First-principles data

crystal & symmetry & functional & result \\
\hline
Ti$_{3}$B$_{3}$N & Cmcm & DFT (r2SCAN) & unit cell volume (Z = 4) 263.6 Å³ \\
NaAuC$_{2}$ & P4/mmm & DFT (LDA) & unit cell volume 66.75 Å³; number of formula units Z 1 \\
PtSbSe & P3m1 & DFT (r2SCAN) & unit cell volume 66.20 Å³; number of atoms in the cell 3 \\
NaTh$_{3}$ & Pm$\bar{3}$m & r2SCAN+SOC & unit cell volume (4 atoms) 128.3 Å³ \\
Na2InBiBr6 & R3 & DFT (PBEsol) & unit cell volume (hexagonal axes) 996.2 Å³; number of formula units Z 3; volume per atom 33.21 Å³ \\
CuGa$_{2}$S$_{3}$I & P1 & PET-OMAD-S (machine-learned potential) & unit cell volume (Z = 1) 152.7 Å³ \\
CsKPd & P-62m & DFT (PBE) & unit cell volume (Z = 3) 371.4 Å³ \\
rock-salt AgCl & Fm$\bar{3}$m & DFT (PBEsol) & unit cell volume 161.4 Å³; number of formula units Z 4 \\
CuMg2GaTe4 & I-42m & MACE-MPA-0 (machine-learned potential) & unit cell volume 503.8 Å³; number of formula units Z 2; volume per atom 31.49 Å³ \\
TaSiC$_{2}$ & R$\bar{3}$m & PET-MAD-S 1.6 (machine-learned potential) & unit cell volume (hexagonal axes) 118.2 Å³; number of atoms in the cell 12; volume per atom 9.846 Å³ \\
Ca2CdN2 & I4/mmm & PET-OMAD-S (machine-learned potential) & unit cell volume 167.6 Å³; number of formula units Z 2 \\
CsPb$_{2}$F$_{5}$ & I4/mcm & DFT (PBE) & unit cell volume (32 atoms) 701.1 Å³ \\
B2 TmMg & Pm$\bar{3}$m & DFT (r2SCAN) & unit cell volume (Z = 1) 52.54 Å³ \\
PuOTe & P4/nmm & DFT (r2SCAN) & unit cell volume 122.1 Å³; number of atoms in the cell 6 \\
LaRh3B & Pm-3m & PET-OMAD-S (machine-learned potential) & unit cell volume (5 atoms) 76.10 Å³ \\
Nb$_{2}$Co & I4/mmm & PET-OMat-S (machine-learned potential) & unit cell volume (6 atoms) 94.22 Å³; volume per atom 15.70 Å³ \\
Ca3Be2(HPO4)2(PO4)2·4H2O & P-1 & DFT (r2SCAN) & unit cell volume 381.8 Å³; number of formula units Z 1; volume per atom 9.790 Å³ \\
ZnAl4As4Se & R3m & r2SCAN+rVV10 & unit cell volume (hexagonal axes, 30 atoms) 680.1 Å³ \\
NbN & Fm$\bar{3}$m & DFT (PBE) & unit cell volume (8 atoms) 87.00 Å³ \\
spinel LiTi2O4 & Fd-3m & DFT (r2SCAN) & unit cell volume (Z = 8) 588.6 Å³; volume per atom 10.51 Å³ \\
LaFe$_{3}$Sn$_{2}$ & P6/mmm & WC & unit cell volume (6 atoms) 112.9 Å³ \\
Mo$_{2}$N & R$\bar{3}$m & DFT (LDA) & unit cell volume (hexagonal axes, Z = 3) 104.5 Å³ \\
Sr4Al5La & P4/mmm & r2SCAN+rVV10 & unit cell volume (10 atoms) 298.5 Å³ \\
CoAuCu2In8 & I4/mmm & DFT (r2SCAN) & unit cell volume (Z = 2) 507.0 Å³ \\